Calculated properties

Pr2Pt3Si5 (Ibam) was studied in r2SCAN meta-GGA, where its K0 equals 147 GPa.
CuV3(PO4)4 (Pm) was studied in r²SCAN+U, where its K0 equals 57 GPa.
Within r2SCAN meta-GGA, CaLaNiGa (Amm2) is found to have a K0 of 46 GPa.
Within DFT (PBEsol), AgIn8 (I4/mmm) is found to have a K0 of 48 GPa.
Hg4SSe2Te (P-4m2) was studied in GAM, where its K0 equals 33 GPa.
CaAg4F6 (P1) was studied in r2SCAN meta-GGA, where its K0 equals 69 GPa.
Within vdW-DF-cx, Ca2AuCu (Fm-3m) is found to have a K0 of 57 GPa.
Within r2SCAN meta-GGA, PdPt4Sb2 (P4/mmm) is found to have a K0 of 180 GPa.
C7H7BrN2O (P-1) was studied in r²SCAN+rVV10, where its K0 equals 14 GPa.
Mg7Ni2In2 (Immm) was studied in r2SCAN meta-GGA, where its K0 equals 57 GPa.
K (Im-3m) was studied in r2SCAN meta-GGA, where its K0 equals 4 GPa. Experiment gives it a bulk modulus of 3.2 GPa (isothermal).
Within PET-OMAD-S (machine-learned potential), Ta2MoSi2 (P4/mbm) is found to have a K0 of 213 GPa.
RhW7Se16 (Amm2) was studied in r²SCAN+rVV10, where its K0 equals 50 GPa.
CdHg2S3 (I-4m2) was studied in DFT (PBEsol), where its K0 equals 61 GPa.
Within r2SCAN meta-GGA, Ti4NbN4 (I4/m) is found to have a K0 of 264 GPa.
Within DFT (PBEsol), Y2Cu4As5 (I4/mmm) is found to have a K0 of 103 GPa.
Within r2SCAN meta-GGA, La3Rh2Cu2Si4 (Immm) is found to have a K0 of 112 GPa.
LaCu4P3 (P4/nmm) was studied in r2SCAN meta-GGA, where its K0 equals 115 GPa.
C8H10O5 (P2_1) was studied in r²SCAN+rVV10, where its K0 equals 16 GPa.
ZrTiCr4 (P-3m1) was studied in r2SCAN meta-GGA, where its K0 equals 120 GPa.
Within MACE-MPA-0 (machine-learned potential), Mo5Fe3 (Cmmm) is found to have a K0 of 223 GPa.
Within r2SCAN meta-GGA, CaLa2PtO6 (P21/c) is found to have a K0 of 151 GPa.
Ti3GaC (Pm-3m) was studied in DFT (PBEsol), where its K0 equals 166 GPa.
Ni3MnO4 (Pm-3m) was studied in r²SCAN+U, where its K0 equals 196 GPa.
Within r²SCAN+rVV10, Ca3Bi2Te6 (R-3m) is found to have a K0 of 34 GPa.
Zr3Se2 (I4/mmm) was studied in rVV10, where its K0 equals 63 GPa.
Within r2SCAN meta-GGA, MgAg4 (I4/m) is found to have a K0 of 92 GPa.
Within r²SCAN+D3(BJ), HfZr3S3Se5 (P3m1) is found to have a K0 of 36 GPa.
Within r2SCAN meta-GGA, Ta6S (C2/c) is found to have a K0 of 205 GPa.
Within r²SCAN+U, Ni5MnTi2O12 (R3) is found to have a K0 of 205 GPa.
Within r2SCAN meta-GGA, Nb6RuIr (Pm-3) is found to have a K0 of 227 GPa.
MnFeGa (P6_3/mmc) was studied in r2SCAN meta-GGA, where its K0 equals 147 GPa.